Within PET-MAD-S 1.6 (machine-learned potential), Au4I8InK2Tl (space group P222) is found to have a unit cell volume of 619.5 Å³, a number of formula units Z of 1 and a volume per atom of 38.72 Å³.

Within PET-OMat-S (machine-learned potential), HgTe3Zn2 (space group I2_12_12_1) is found to have a unit cell volume (Z = 4) of 685.0 Å³ and a volume per atom of 28.54 Å³.

Within r2SCAN+rVV10, NiGeSe (space group Pca21) is found to have a unit cell volume of 192.7 Å³ and a number of formula units Z of 4.

Within r2SCAN, RbBe3H7 (space group C2) is found to have a unit cell volume (22 atoms) of 235.4 Å³ and a volume per atom of 10.70 Å³.